Simulation summary

K3Cs2H5 (C2/m, no. 12); r²SCAN+rVV10; electron DOS effective mass: 0.86 m_e; N_C (300 K): 2e+19 per cm³; energy difference between the first and second conduction bands: 0.65 eV; effective mass (holes): 1.8 m_e; hole density-of-states effective mass: 2.2 m_e; effective density of states in the valence band at 300 K: 8.2e+19 per cm³
FeTl3F6 (P2_1/c, no. 14); r²SCAN+U; electron DOS effective mass: 29 m_e; N_C (300 K): 4e+21 per cm³; CB1–CB2 separation within the CBM spin channel: 0.00 eV; effective mass (holes): 2.5 m_e; hole density-of-states effective mass: 3.3 m_e; effective density of states in the valence band at 300 K: 1.5e+20 per cm³